r2SCAN+rVV10 run on P-3m1 MgBr2(0001) on F-43m CdTe(100), fit 2 finished: work of separation (WoS) = 0.180 J m⁻², d_min (film–substrate) = 3.39 Å, interface dipole (ID) = -0.299 eV
r2SCAN+rVV10 run on Fm-3m Ca(111) on Fd-3m Ge(111) (remark: this method failed a lab check: work of separation) finished: work of separation (WoS) = 2.73 J m⁻²
r2SCAN+rVV10 run on β-gallia-structured Al2O3(100) with an Ag(001) overlayer (remark: this method failed a lab check: a work of adhesion's change between two substrates) finished: interfacial cleavage energy = 0.54 J m⁻², metal–substrate work of adhesion W_a (not exceeding 2σ_metal) = 0.54 J m⁻², contact angle = 126 degrees [experiment: Ag on Al2O3 (α): work of adhesion = 0.435 J/m² (solid metal, hydrogen atmosphere, high temperature, contact angle)]
r2SCAN+rVV10 run on TaTe4(100) [P4/mcc] on an AcBr3(11-20) [P63/m] substrate (remark: this method failed a lab check: work of separation) finished: work of separation (WoS) = 0.16 J m⁻²
r2SCAN+rVV10 run on CuPN2(110) [I-42d] on a MoS2(0001) [R3m] substrate finished: work of separation (WoS) = 0.470 J m⁻², d_min (film–substrate) = 2.21 Å, interface dipole (ID) = 0.426 eV
r2SCAN+rVV10 run on BaH2(011) [Pnma] on a WSe2(0001) [P63/mmc] substrate, fit 2 finished: work of separation (WoS) = 0.332 J m⁻², d_min (film–substrate) = 2.84 Å, interface dipole (ID) = -0.253 eV
r2SCAN+rVV10 run on Fm-3m Cu(110) on Pnma ScAlO3(100) (remark: this method failed a lab check: work of separation) finished: work of separation (WoS) = 1.42 J m⁻²
r2SCAN+rVV10 run on Fm-3m TaN(100) on P6/mmm ThNi2(10-10) finished: work of separation (WoS) = 3.42 J m⁻², d_min (film–substrate) = 1.93 Å, work function of TaN minus that of ThNi2 = -1.74 eV
r2SCAN+rVV10 run on F-43m GaP(110) on P-4m2 Ga2AsP(100) [zincblende (110)] finished: interfacial separation energy per unit area = 2.07 J m⁻², closest approach of atoms across the junction = 2.35 Å, interfacial dipole step Δ_dip = 0.03 eV
r2SCAN+rVV10 run on Ir4Si5(001) [P21/m] on a SrGa4(101) [I4/mmm] substrate finished: work of separation (WoS) = 2.41 J m⁻², d_min (film–substrate) = 2.54 Å, work function of Ir4Si5 minus that of SrGa4 = 0.54 eV
r2SCAN+rVV10 run on Pnma SnS(100) on Fm-3m MgO(100) finished: work of separation (WoS) = 0.44 J m⁻², d_min (film–substrate) = 3.05 Å, interface dipole (ID) = 0.25 eV
r2SCAN+rVV10 run on La2O3(110) [Ia-3] on a Pb2O3(100) [P21/c] substrate finished: work of separation (WoS) = 1.34 J m⁻², d_min (film–substrate) = 2.30 Å, interface dipole (ID) = -1.76 eV
r2SCAN+rVV10 run on Bi(01-15) [R-3m] on a MgGeO3(11-1) [C2/c] substrate, fit 3 (remark: this method failed a lab check: work of separation) finished: work of separation (WoS) = 0.536 J m⁻²
r2SCAN+rVV10 run on Cmcm MgTi2O5(110) on Pbcn BiVO4(010) finished: work of separation (WoS) = 0.860 J m⁻², d_min (film–substrate) = 2.03 Å, interface dipole (ID) = -0.622 eV
r2SCAN+rVV10 run on MgTiO3(0001) [R-3] on a MgBr2(0001) [P-3m1] substrate finished: work of separation (WoS) = 0.303 J m⁻², d_min (film–substrate) = 2.72 Å, interface dipole (ID) = -0.524 eV
r2SCAN+rVV10 run on Cu(111) [Fm-3m] on a Ba2Bi2O5(10-1) [P21/c] substrate (remark: this method failed a lab check: work of separation) finished: work of separation (WoS) = 0.760 J m⁻²